DFT-PBEsol predicts that ordered Sc$_{0.5}$In$_{0.5}$N (No. 166) has an enthalpy of formation of -0.95 eV per atom. r²SCAN+U predicts that lithium iron(III) oxide (No. 180) has a ρ of 2.87 g/cm^3. Experimentally, LiFeO2 (cubic, Fm-3m) has a density of 4.368 g/cm³ (single crystal). DFT-PBEsol predicts that Li$_2$CaSnS$_4$ (No. 31) has a magnetization M of 0.00 μB/atom. DFT-r2SCAN predicts that S substituting for Sb (next to 4 Al) in GaAl4Sb5 (Cm) (1 in 15) has a ΔE$_{sub}$ of 0.07 eV. DFT-PBEsol gives rock salt zirconium nitride (No. 225) (biaxially strained by -0.75% in the (001) plane) a lowest optical phonon frequency at Γ (imaginary shown as negative) of 494.6 cm⁻¹, a phonon-limited in-plane resistivity ρ$_{ab}$ at room temperature of 10.34 micro-ohm cm, a phonon-limited resistivity along the c axis at room temperature of 11.51 micro-ohm cm, an e-ph coupling constant of 0.676 and an electronic mean free path ℓ at room temperature of 6.335 nm. In experiments on unstrained ZrN (Fm-3m), the electron–phonon coupling constant is 0.67. In experiments on unstrained ZrN (NaCl type, Fm-3m), the resistivity is 13.6 μΩ cm (298 K). In experiments on unstrained ZrN (cubic (A1), Fm-3m), the resistivity is 13.6 μΩ cm. LAK predicts that Ti$_6$BSi$_2$ (No. 189) has a DOS within ~0.4 eV of E$_F$ of 0.586 states/eV per atom. DFT-PBEsol predicts that Li$_2$Co$_2$GeS$_5$ (No. 5) has a max. atomic moment of 1.52 μB, a μ_0M_s of 0.00 T and a ferromagnetic stabilization energy relative to the lowest competing magnetic order of -118 meV per magnetic atom. r²SCAN+rVV10 predicts that rubidium hexafluoroarsenate (No. 148) has an atomic volume of 14.3 A^3/atom.